Computed values

r2SCAN+rVV10 gives a Nb4O5(100)/CuAlS2(101) junction a shortest interatomic distance across the interface of 1.74 Å and a potential step due to the interface dipole of -0.574 eV.
PBEsol predicts that WAl2O6 in P-31m, no. 162 has a static ε_r of 24.1.
DD-r2SCANH gives tungsten dinitride in Fd-3m, no. 227 (+3.6% biaxial strain in (001), no Poisson relaxation) a theoretical lowest direct band-gap energy E_dir of 1.001 eV.
r2SCAN+U gives CrNb2O6 in C2/c (at 300 K) an upper cut-off frequency enclosing 50% of the integrated spectral thermal conductivity κ(ω) for 100 nm grains of 82 cm^-1 and an upper cut-off frequency enclosing 90% of the integrated spectral thermal conductivity κ(ω) for 100 nm grains of 290 cm^-1.
r²SCAN predicts that BiAu3O6 in C2/m (at 300 K) has a median phonon group velocity (heat-carrying modes, κ_max direction) of 1.9 km/s and a τ_median of heat carriers along the axis of largest κ of 5.6 ps.
r²SCAN predicts that AgTaCl6 in R-3 (at 1 GPa) has a lowest Γ-point phonon frequency excluding acoustic modes (imaginary reported as negative) of 51.58 cm^-1.
r²SCAN predicts that half-Heusler TiIrSb in F-43m (at 300 K) has a 50% quantile of the κ_L-weighted phonon frequency distribution of 68 cm^-1 and a 90% quantile of the κ_L-weighted phonon frequency distribution of 132 cm^-1.
r²SCAN predicts that Cu5Pd2La4 in P2/m, no. 10 has a color coordinate L* of 76, a color coordinate a* of 2, a colour coordinate b* of 4 and a colour coordinate C* (CIELAB) of 5.
PBEsol predicts that BaSrLaRuO6 in R3 (+1.5% uniaxial strain along [11-20]) (remark: not the ground state) has a lowest Γ-point phonon frequency excluding acoustic modes (imaginary reported as negative) of 67.01 cm^-1.
r²SCAN gives TiV2Al2 in P4/mbm an electric field gradient V_zz at Ti of 0.67 ×10²¹ V/m², a quadrupole asymmetry parameter for titanium of 0.00, a magnitude of the Ti quadrupole coupling constant of 3.98 MHz, a highest pure quadrupole resonance frequency of titanium of 0.852 MHz, an electric field gradient V_zz at V of -3.98 ×10²¹ V/m² and a quadrupole asymmetry parameter for vanadium of 0.12.
PBEsol gives ZrHfCN in Pmma, no. 51 a N(E) within ~0.2 eV of E_F of 0.397 states/eV per atom, a G_VRH of 149.4 GPa, a Young's modulus (Voigt–Reuss–Hill average) of 374.7 GPa, an isotropic Poisson ratio (VRH) of 0.254, a polycrystalline longitudinal sound velocity of 6.662 km/s and a transverse acoustic velocity v_T in polycrystalline form of 3.824 km/s.
r²SCAN gives Al4CoLa2Ge2 in I4/mmm, no. 139 a rigidity modulus of 59.0 GPa, a Young's modulus of elasticity of 143 GPa, a Poisson ratio (ν) of 0.21, a calculated density of 5.41 g/cc, a hydrostatic bulk modulus of 83.1 GPa and a universal anisotropy index A^U of 0.11.
r²SCAN gives Al4Zn2Y3 in C2/m, no. 12 (remark: metallic, and in good metals electrons carry most of the heat) a K/G of 1.24, a longitudinal speed of sound of 5.97 km/s, a transverse acoustic velocity of 3.72 km/s, a mean sound speed of 4.10 km/s, a Debye temperature (Θ_D) of 444 K and a minimum lattice thermal conductivity of 0.99 W/mK.
r2SCAN with spin–orbit coupling gives holes in the valence band of C14H6AgN7O3 in Cm, no. 8 a maximum S²σ/τ at room temperature of 12 ×10¹⁰ W/(m K² s), a maximum S²σ/τ at 600 K of 15 ×10¹⁰ W/(m K² s) and a maximum S²σ/τ at 900 K of 15 ×10¹⁰ W/(m K² s).
r²SCAN gives Ru5NbTa4 in P4/mmm, no. 123 a Ta-5d N(E_F) per eV per Ta atom of 0.74, a Nb-4d N(E_F) per eV per Nb atom of 0.92 and a Ru-4d N(E_F) per eV per Ru atom of 0.57.
r²SCAN predicts that TiAgCsO3 in C2/c, no. 15 has a shortest Ti–O distance of 1.72 Å, a shortest Ag–O distance of 2.08 Å and a shortest Cs–O distance of 2.95 Å.